| Formula | Space group | Theory | Energy above the ground-state hull [meV per atom] | E_coh [eV atom⁻¹] | Volumetric mass density [g/cm^3] | Formation enthalpy with spin-orbit coupling [eV atom⁻¹] |
|---|---|---|---|---|---|---|
| silver tantalum fluoride Ag3TaF8 | C2/c | r2SCAN meta-GGA | 0.0 | 4.35 | 6.64 | -2.378 |